MgMoO$_{4}$·H$_{2}$O [P-1]; r²SCAN shifted to the HSE06 gap; refractive index at 38° from [001] at a wavelength of 589 nm 1.83; n(589 nm) at 37° from the b axis 1.85; n(589 nm) at 57° from the b axis 1.86
Ag$_{3}$AsS$_{4}$ [I-42m]; r²SCAN shifted to the HSE06 gap; n$_{⊥c}$ (λ = 589 nm) 3.12; n (E ∥ c, λ = 589 nm) 3.22
BaH$_{2}$I [Amm2]; r²SCAN+rVV10 shifted to the HSE06 gap; refractive index at 589 nm for light polarized along a 1.99; index of refraction for b-polarized light (589 nm) 2.00; n (E ∥ c, λ = 589 nm) 1.93
BaSrRu$_{2}$O$_{6}$ [Imm2]; r2SCAN; refractive index n (λ = 589 nm) 2.002; refractive index n (λ = 193 nm) 1.612
FrPbAs [R3m]; r²SCAN+rVV10 shifted to the HSE06 gap; n$_{⊥c}$ (λ = 589 nm) 3.95; n (E ∥ c, λ = 589 nm) 3.15
Ca2WO5 [Pnma]; r²SCAN shifted to the HSE06 gap; refractive index at 589 nm for light polarized along a 2.13; index of refraction for b-polarized light (589 nm) 2.15; n (E ∥ c, λ = 589 nm) 2.14
KCo(SeO4)2 [C2/m]; r²SCAN+U shifted to the HSE06 gap; n(589 nm) at 47° from the a axis 1.91; refractive index at 41° from [001] at a wavelength of 589 nm 1.91; n(589 nm) at 8° from the b axis 1.94
ordered Ba$_{0.5}$Sr$_{1.5}$Ge [Pmc2$_{1}$]; r²SCAN shifted to the HSE06 gap; refractive index at 589 nm for light polarized along a 4.09; index of refraction for b-polarized light (589 nm) 4.42; n (E ∥ c, λ = 589 nm) 3.87
GeNb$_{2}$Se$_{4}$ [P2$_{1}$/c]; r²SCAN+rVV10 shifted to the HSE06 gap; refractive index n for 589 nm light polarised almost normal to the a–b plane 3.37; index of refraction for b-polarized light (589 nm) 4.16; n(589 nm) at 3° from the a axis 4.77
Cd$_{2}$PAt [I-42d]; r²SCAN+rVV10 shifted to the HSE06 gap; n$_{⊥c}$ (λ = 589 nm) 2.91; n (E ∥ c, λ = 589 nm) 2.95
zircon-type USiO$_{4}$; r²SCAN+U shifted to the HSE06 gap; n$_{⊥c}$ (λ = 589 nm) 1.91; n (E ∥ c, λ = 589 nm) 1.95 [experiment: refractive index = 1.83 (coffinite, at 589 nm, average index, synthetic)]
C$_{12}$H$_{18}$N$_{4}$Se$_{2}$ [C2/c]; r²SCAN+rVV10 shifted to the HSE06 gap; refractive index n for 589 nm light polarised almost normal to the a–b plane 1.68; index of refraction for b-polarized light (589 nm) 1.88; n(589 nm) at 4° from the a axis 2.06
BiCdCl [Cm]; r²SCAN shifted to the HSE06 gap with spin–orbit coupling; index of refraction for b-polarized light (589 nm) 2.90; refractive index at 60° from [001] at a wavelength of 589 nm 2.91; n(589 nm) at 28° from the a axis 3.49
BaPbMnS$_{3}$ [Cmcm]; r²SCAN+rVV10 shifted to the HSE06 gap; refractive index at 589 nm for light polarized along a 2.75; index of refraction for b-polarized light (589 nm) 2.63; n (E ∥ c, λ = 589 nm) 2.87
C8H10F3N3O4 [P1]; r²SCAN+rVV10 shifted to the HSE06 gap; n(589 nm) at 35° from the b axis 1.56; refractive index at 36° from [001] at a wavelength of 589 nm 1.62; n(589 nm) at 51° from the a axis 1.65
Ba2CeBr8 [C2/m]; r²SCAN+rVV10 shifted to the HSE06 gap; refractive index at 589 nm for light polarized along a 1.97; index of refraction for b-polarized light (589 nm) 2.02; refractive index at 589 nm normal to the ab plane 2.08